* K₂TlLaCl₆ in P2₁/c, No. 14: r²SCAN+rVV10 mean Bader charge (K) 0.87 e, mean Bader charge (Tl) 0.75 e, mean Bader charge (La) 2.11 e, mean Bader charge (Cl) -0.77 e
* Zr₈C₅ in R3̄m, No. 166: DFT (r2SCAN) mean Bader charge (Zr) 1.39 e, mean Bader charge (C) -2.23 e
* CaCo₂Mn₄O₁₂ in C2, No. 5: r²SCAN+U+rVV10 mean Bader charge (Ca) 1.65 e, mean Bader charge (Co) 1.49 e, mean Bader charge (Mn) 1.98 e, mean Bader charge (O) -1.05 e
* La₂CoAuN in P4/mmm, No. 123: DFT (r2SCAN) mean Bader charge (La) 1.54 e, mean Bader charge (Co) 0.04 e, mean Bader charge (Au) -1.50 e, mean Bader charge (N) -1.61 e
* Co(H2PO4)2·2H2O in P21/c: r²SCAN+U+rVV10 mean Bader charge (Co) 1.51 e, mean Bader charge (H) 0.66 e, mean Bader charge (P) 3.88 e, mean Bader charge (O) -1.46 e
* C20H10ClN5OS in P-1: r²SCAN+rVV10 mean Bader charge (C) 0.29 e, mean Bader charge (H) 0.17 e, mean Bader charge (O) -1.19 e, mean Bader charge (N) -1.30 e, mean Bader charge (S) 0.42 e, mean Bader charge (Cl) -0.25 e
* C15H11N3O3 in Cc: r²SCAN+rVV10 mean Bader charge (C) 0.18 e, mean Bader charge (O) -0.76 e, mean Bader charge (N) -0.77 e
* NaBaYCl₆ in P3̄1c, No. 163: r²SCAN+rVV10 mean Bader charge (Na) 0.88 e, mean Bader charge (Ba) 1.65 e, mean Bader charge (Y) 2.19 e, mean Bader charge (Cl) -0.79 e
* Zr₅GaSb₂ in I4/mcm, No. 140: DFT (r2SCAN) mean Bader charge (Zr) 1.00 e, mean Bader charge (Ga) -1.51 e, mean Bader charge (Sb) -1.73 e
* RhCu₈ in I4/mmm, No. 139: DFT (r2SCAN) mean Bader charge (Rh) -0.42 e, mean Bader charge (Cu) 0.05 e
* La₆Co₂Zn in Immm, No. 71: DFT (r2SCAN) mean Bader charge (La) 0.72 e, mean Bader charge (Co) -1.46 e, mean Bader charge (Zn) -1.42 e
* MgInGa₆ in P4/mmm, No. 123: DFT (r2SCAN) mean Bader charge (Mg) 1.56 e, mean Bader charge (In) 0.23 e, mean Bader charge (Ga) -0.30 e
* Y₅Ir₂Au in I4/mcm, No. 140: DFT (r2SCAN) mean Bader charge (Y) 1.49 e, mean Bader charge (Ir) -2.47 e, mean Bader charge (Au) -2.48 e
* Ca₂LaIn₉ in P4/mmm, No. 123: DFT (r2SCAN) mean Bader charge (Ca) 1.29 e, mean Bader charge (La) 1.23 e, mean Bader charge (In) -0.42 e
* Na₃Ca₂AmO₆ in C2/m, No. 12: DFT (r2SCAN) mean Bader charge (Na) 0.87 e, mean Bader charge (Ca) 1.54 e, mean Bader charge (Am) 2.33 e, mean Bader charge (O) -1.33 e
* quadruple perovskite Cu₃CdFe₄O₁₂: r²SCAN+U mean Bader charge (Cu) 1.30 e, mean Bader charge (Cd) 1.38 e, mean Bader charge (Fe) 1.96 e, mean Bader charge (O) -1.09 e
* La₅Si₂P₂ in Cmce, No. 64: r²SCAN+rVV10 mean Bader charge (La) 1.35 e, mean Bader charge (Si) -1.58 e, mean Bader charge (P) -1.80 e
* Nb₃P₆TeO₂₄ in R3, No. 146: DFT (r2SCAN) mean Bader charge (Nb) 2.92 e, mean Bader charge (P) 3.91 e, mean Bader charge (Te) 2.70 e, mean Bader charge (O) -1.45 e
* Ta₄MnSi in P4/mcc, No. 124: DFT (r2SCAN) mean Bader charge (Ta) 0.60 e, mean Bader charge (Mn) -1.05 e, mean Bader charge (Si) -1.36 e
* KVS₃ in P2₁/m, No. 11: r²SCAN+rVV10 mean Bader charge (K) 0.84 e, mean Bader charge (V) 1.63 e, mean Bader charge (S) -0.82 e
* Y₂ZnIn₃ in P6₃/mmc, No. 194: DFT (r2SCAN) mean Bader charge (Y) 1.49 e, mean Bader charge (Zn) -0.51 e, mean Bader charge (In) -0.83 e
* tetragonal tungsten disilicide in I4/mmm, No. 139: DFT (r2SCAN) mean Bader charge (W) 0.10 e, mean Bader charge (Si) -0.05 e
* SrCaY2S4 in P2/m: DFT (r2SCAN) mean Bader charge (Sr) 1.41 e, mean Bader charge (Ca) 1.45 e, mean Bader charge (Y) 1.82 e, mean Bader charge (S) -1.62 e
* C₆H₁₄N₈O₁₀S in C2/c, No. 15: r²SCAN+rVV10 mean Bader charge (C) 1.56 e, mean Bader charge (H) 0.59 e, mean Bader charge (O) -1.31 e, mean Bader charge (N) -1.08 e, mean Bader charge (S) 4.07 e